compound & symmetry & method & result \\
\hline
WN2 & P6422 & r²SCAN & electrons per atom (filled shells, W 5d) 3.4; band centre from the valence band top (filled shells, W 5d) -3.97 eV; electrons per atom (filled shells, N 2p) 4.0; band centre from the valence band top (filled shells, N 2p) -2.77 eV \\
Sc-Co-Ga compound Sc$_3$Co$_2$Ga$_7$ & P2/m, monoclinic & r²SCAN & electrons per atom (filled shells, Ga 4p) 2.3; band centre from the Fermi level (filled shells, Ga 4p) -3.22 eV \\
lanthanum ruthenium silicide LaRu$_3$Si$_2$ & P6/mmm, hexagonal & r²SCAN & electrons per atom (filled shells, Si 3p) 2.6; band centre from the Fermi level (filled shells, Si 3p) -4.05 eV \\
Mn6SbO12 & R-3 & r2SCAN+U & electrons per atom (filled shells, Mn 3d) 4.9; band centre from the Fermi level (filled shells, Mn 3d) -3.98 eV; electrons per atom (filled shells, Sb 5s) 0.7; band centre from the Fermi level (filled shells, Sb 5s) -9.01 eV; electrons per atom (filled shells, Sb 5p) 1.0; band centre from the Fermi level (filled shells, Sb 5p) -5.74 eV \\
Ba$_2$GaO$_3$F & P4/nmm, tetragonal & r²SCAN & electrons per atom (filled shells, Ba 5p) 5.9; band centre from the valence band top (filled shells, Ba 5p) -10.87 eV; electrons per atom (filled shells, Ga 4s) 0.5; band centre from the valence band top (filled shells, Ga 4s) -5.79 eV; electrons per atom (filled shells, Ga 4p) 0.8; band centre from the valence band top (filled shells, Ga 4p) -3.49 eV \\
strontium rhodium arsenide Sr$_3$Rh$_4$As$_4$ & I$\bar{4}$3m, cubic & r²SCAN & electrons per atom (filled shells, Rh 4d) 8.5; band centre from the Fermi level (filled shells, Rh 4d) -2.87 eV; electrons per atom (filled shells, As 4s) 1.6; band centre from the Fermi level (filled shells, As 4s) -11.88 eV; electrons per atom (filled shells, As 4p) 3.9; band centre from the Fermi level (filled shells, As 4p) -4.04 eV \\
ordered Zr$_{0.5}$Ti$_{0.5}$Sb$_{0.5}$P$_{0.5}$ & P$\bar{3}$m1, trigonal & r²SCAN & electrons per atom (filled shells, Sb 5p) 3.6; band centre from the Fermi level (filled shells, Sb 5p) -2.95 eV; electrons per atom (filled shells, P 3p) 3.8; band centre from the Fermi level (filled shells, P 3p) -4.06 eV \\
Sc-Rh-Al compound Sc$_3$Rh$_2$Al & P4/mmm, tetragonal & r²SCAN & electrons per atom (filled shells, Sc 3d) 1.8; band centre from the Fermi level (filled shells, Sc 3d) -2.42 eV; electrons per atom (filled shells, Rh 4d) 8.4; band centre from the Fermi level (filled shells, Rh 4d) -2.94 eV; electrons per atom (filled shells, Al 3p) 2.5; band centre from the Fermi level (filled shells, Al 3p) -2.55 eV \\